Q: What does r2SCAN give for Ba2BiSbO6 (C2/m)?
A: The isochoric heat capacity (50 K) is 63 J/(mol K), the isochoric heat capacity (100 K) is 122 J/(mol K), the isochoric heat capacity (200 K) is 184 J/(mol K), the isochoric heat capacity (298 K) is 212 J/(mol K), the isochoric heat capacity (600 K) is 238 J/(mol K) and the isochoric heat capacity (1000 K) is 245 J/(mol K).

Q: What does r2SCAN+rVV10 give for high-pressure monoclinic NbS₃?
A: The isochoric heat capacity (50 K) is 12.4 J/(mol K), the isochoric heat capacity (100 K) is 39.6 J/(mol K), the isochoric heat capacity (200 K) is 74.0 J/(mol K), the isochoric heat capacity (298 K) is 86.4 J/(mol K), the isochoric heat capacity (600 K) is 96.0 J/(mol K) and the isochoric heat capacity (1000 K) is 98.4 J/(mol K).

Q: What does r2SCAN give for Mg₃HgS₄ (P4̄3m, no. 215)?
A: The isochoric heat capacity (50 K) is 47.2 J/(mol K), the isochoric heat capacity (100 K) is 96.8 J/(mol K), the isochoric heat capacity (200 K) is 156.8 J/(mol K), the isochoric heat capacity (298 K) is 177.6 J/(mol K), the isochoric heat capacity (600 K) is 193.6 J/(mol K) and the isochoric heat capacity (1000 K) is 197.6 J/(mol K).

Task: estimate the r2SCAN+rVV10 result for AgCd2GaSe2S2 (Cm).
Answer: isochoric heat capacity (50 K) 77.6 J/(mol K), isochoric heat capacity (100 K) 132.8 J/(mol K), isochoric heat capacity (200 K) 176.0 J/(mol K), isochoric heat capacity (298 K) 188.0 J/(mol K), isochoric heat capacity (600 K) 196.8 J/(mol K) and isochoric heat capacity (1000 K) 198.4 J/(mol K)

Task: estimate the r2SCAN+U result for Ba₂Ni(BO₃)₂ (C2/m, no. 12).
Answer: isochoric heat capacity (50 K) 40 J/(mol K), isochoric heat capacity (100 K) 96 J/(mol K), isochoric heat capacity (200 K) 158 J/(mol K), isochoric heat capacity (298 K) 191 J/(mol K), isochoric heat capacity (600 K) 240 J/(mol K) and isochoric heat capacity (1000 K) 260 J/(mol K)

Task: estimate the r2SCAN+rVV10 result for Mn₂Se₃S (Pm, no. 6).
Answer: isochoric heat capacity (50 K) 36.6 J/(mol K), isochoric heat capacity (100 K) 87.0 J/(mol K), isochoric heat capacity (200 K) 127.2 J/(mol K), isochoric heat capacity (298 K) 138.6 J/(mol K), isochoric heat capacity (600 K) 147.0 J/(mol K) and isochoric heat capacity (1000 K) 148.8 J/(mol K)

Q: What does r2SCAN give for BaIn₄ (I4/mmm, no. 139)?
A: The isochoric heat capacity (50 K) is 76.0 J/(mol K), the isochoric heat capacity (100 K) is 107.5 J/(mol K), the isochoric heat capacity (200 K) is 120.0 J/(mol K), the isochoric heat capacity (298 K) is 122.5 J/(mol K), the isochoric heat capacity (600 K) is 124.0 J/(mol K) and the isochoric heat capacity (1000 K) is 124.5 J/(mol K).

Task: estimate the r2SCAN+rVV10 result for Ba₃GaS₄Br (Pnma, no. 62).
Answer: isochoric heat capacity (50 K) 91.8 J/(mol K), isochoric heat capacity (100 K) 155.7 J/(mol K), isochoric heat capacity (200 K) 198.0 J/(mol K), isochoric heat capacity (298 K) 211.5 J/(mol K), isochoric heat capacity (600 K) 221.4 J/(mol K) and isochoric heat capacity (1000 K) 223.2 J/(mol K)